Simulation summary

crystal; symmetry; system; method; remark; result
monoclinic zirconium dioxide; -; F–Sr defect pair (FO–SrZr); hybrid DFT (HSE06); "the host may rearrange around F_O–Sr_Zr(+2); the host may rearrange around Sr_Zr(0)"; binding energy of the complex for F_{O}• + Sr_{Zr}× + h⁺ → (F_{O}–Sr_{Zr})•• (positive means attraction) 0.78 eV
HZO; Pc; La–Y defect pair (LaHf–YZr), an ordered alloy; PBE0; "the host may rearrange around La_Hf–Y_Zr(+2); the host may rearrange around La_Hf(+1); the host may rearrange around Y_Zr(+1)"; binding energy of the complex for La_{Hf}• + Y_{Zr}• → (La_{Hf}–Y_{Zr})•• (positive means attraction) 0.71 eV